Calculated properties

* FeCo3 (I4/mmm): DFT-PBEsol volume of the conventional unit cell (16 atoms) 170.1 Å³